Simulation summary

Q: What does a learned potential, at 300 K with vibrations, on a structure that the potential relaxed and DFT didn't give for Na₂Sr₂PbO₅ in C2?
A: The V(300 K) from an ML potential including phonons is 15.07 Å³/atom.